r2SCAN+rVV10 gives a (0001)-oriented Ga₂Mg₂S₂Se₃ surface (P3̄m1) (outermost layer Se, subsurface Ga) an outward displacement of the outermost Se atoms relative to the slab centre of 0.00 angstrom.

r²SCAN gives a (111)-oriented cubic hafnium oxide surface (Fm3̄m) (outermost layer O, subsurface Hf) an outward displacement of the outermost O atoms relative to the slab centre of 0.01 angstrom.

r²SCAN predicts that a (101̄0)-oriented 6H-zinc sulfide surface (P6₃mc) (outermost layer half a plane of ZnS, subsurface ZnS) has an outward displacement of the outermost Zn atoms relative to the slab centre of -0.52 angstrom and an outward displacement of the outermost S atoms relative to the slab centre of 0.21 angstrom.

r²SCAN predicts that a (001)-oriented AuEu₂Ge₃ surface (Fmmm) (outermost layer half a plane of Eu, subsurface 2 Ge) has an outward displacement of the outermost Eu atoms relative to the slab centre of -0.07 angstrom.

r2SCAN+U gives the (110) facet of Ni₂TiO₄ (nickel orthotitanate) (Fd3̄m) (outermost layer half a plane of NiO₂, subsurface NiTiO₂) an outward displacement of the outermost Ni atoms relative to the slab centre of -0.42 angstrom and an outward displacement of the outermost O atoms relative to the slab centre of -0.43 angstrom.

r²SCAN gives the (001) surface of Nb4NiP (P4/mcc) (ending in half a plane of NiP over 4 Nb) an outward displacement of the outermost Ni atoms relative to the slab centre of -0.07 angstrom and an outward displacement of the outermost P atoms relative to the slab centre of -0.13 angstrom.

r²SCAN predicts that a (201̄)-oriented Cr₃MnZr₂ surface (C2/m) (outermost layer half a plane of Cr, subsurface Zr) has an outward displacement of the outermost Cr atoms relative to the slab centre of -0.05 angstrom.

r²SCAN gives the (112̄0) facet of BaPtO₃ (barium platinate) (P6₃mc) (outermost layer O, subsurface BaPtO) an outward displacement of the outermost O atoms relative to the slab centre of -0.15 angstrom.

r²SCAN gives the (100) surface of TiP2 (Pnma) (ending in P over P and Ti) an outward displacement of the outermost P atoms relative to the slab centre of -0.11 angstrom.

r²SCAN gives a (100)-oriented xenotime thulium phosphate surface (outermost layer O, subsurface TmPO₂) an outward displacement of the outermost O atoms relative to the slab centre of -0.01 angstrom.

r²SCAN predicts that a (001)-oriented SbSc₂Se surface (Pnma) (outermost layer Sc, subsurface Sb) has an outward displacement of the outermost Sc atoms relative to the slab centre of -0.47 angstrom.

r²SCAN gives a (110)-oriented CNTa₂ surface (P4/mmm) (outermost layer CNTa2, subsurface CNTa2) an outward displacement of the outermost Ta atoms relative to the slab centre of -0.14 angstrom, an outward displacement of the outermost C atoms relative to the slab centre of 0.20 angstrom and an outward displacement of the outermost N atoms relative to the slab centre of 0.09 angstrom.

r²SCAN gives the (102̄) facet of Sn₃(PO₄)₂ (tin(II) phosphate) (P2₁/c) (outermost layer O, subsurface O and 2 Sn) an outward displacement of the outermost O atoms relative to the slab centre of 0.10 angstrom.

r2SCAN+rVV10 predicts that a (001)-oriented Bi₃O₂Se₃ surface (I4/mmm) (outermost layer Se, subsurface Bi) has an outward displacement of the outermost Se atoms relative to the slab centre of 0.04 angstrom.

r2SCAN+rVV10 gives the (010) surface of MgSnAsP (Cc) (ending in SnAsP over Mg) an outward displacement of the outermost As atoms relative to the slab centre of 0.15 angstrom, an outward displacement of the outermost P atoms relative to the slab centre of 0.28 angstrom and an outward displacement of the outermost Sn atoms relative to the slab centre of -0.45 angstrom.

r²SCAN predicts that a (010)-oriented AsPSiZn surface (Cc) (outermost layer ZnAs, subsurface SiP) has an outward displacement of the outermost As atoms relative to the slab centre of 0.37 angstrom and an outward displacement of the outermost Zn atoms relative to the slab centre of -0.44 angstrom.

r²SCAN predicts that a (101̄)-oriented Al₂Ca₃O₈Ti surface (P2₁) (outermost layer CaAl, subsurface O) has an outward displacement of the outermost Ca atoms relative to the slab centre of 0.12 angstrom and an outward displacement of the outermost Al atoms relative to the slab centre of -0.62 angstrom.

r²SCAN gives a (130)-oriented CuLaN₄Zr₂ surface (Cmcm) (outermost layer half a plane of Cu, subsurface LaN) an outward displacement of the outermost Cu atoms relative to the slab centre of -0.17 angstrom.

r²SCAN gives the (10-10) surface of Nb4GaC3 (P63/mmc) (ending in Ga (out of Nb2GaC2) over 2 Nb (out of Nb4C2), 2 C (out of Nb2GaC2), Nb2Ga (out of Nb2GaC2), Nb2C2 (out of Nb4C2), Nb2C2 (out of Nb2GaC2) and Nb2GaC2) an outward displacement of the outermost Ga atoms relative to the slab centre of -0.15 angstrom.

r²SCAN predicts that a (010)-oriented B₄MoY surface (Pbam) (outermost layer B, subsurface B and Y) has an outward displacement of the outermost B atoms relative to the slab centre of -0.18 angstrom.

r²SCAN gives the (10-10) surface of Ta4AlC3 (P63/mmc) (ending in Ta2AlC2 over Ta4C2) an outward displacement of the outermost Ta atoms relative to the slab centre of -0.18 angstrom, an outward displacement of the outermost Al atoms relative to the slab centre of -0.20 angstrom and an outward displacement of the outermost C atoms relative to the slab centre of -0.15 angstrom.

r2SCAN+rVV10 gives the (2-1-16) surface of InIrSe3 (R-3) (ending in Se over Se and In2Ir2Se2) an outward displacement of the outermost Se atoms relative to the slab centre of 0.01 angstrom.

r2SCAN+rVV10 gives a (100)-oriented ClK₃O surface (Pnma) (outermost layer 2 K, subsurface Cl) (remark: The ionisation energy lies outside the usual range, so it may be wrong) an outward displacement of the outermost K atoms relative to the slab centre of -0.38 angstrom.

r²SCAN predicts that the (100) surface of WMo (P4/nmm) (ending in WMo over WMo) has an outward displacement of the outermost W atoms relative to the slab centre of -0.10 angstrom and an outward displacement of the outermost Mo atoms relative to the slab centre of -0.07 angstrom.